First-principles data

Crystal, Symmetry, Theory, Result
Rb2CuVS4, Fddd, r2SCAN+rVV10, cell volume 1653 Å³; number of atoms in the cell 64; volume per atom 25.83 Å³
In3AlN4, P3m1, LAK, cell volume 117.9 Å³; number of formula units Z 1
MgZn2Te3, Imm2, r2SCAN+rVV10, volume of the conventional unit cell (Z = 2) 357.8 Å³
HfAu, P4/nmm, vdW-DF2, unit cell volume (Z = 2) 84.80 Å³; volume per atom 21.20 Å³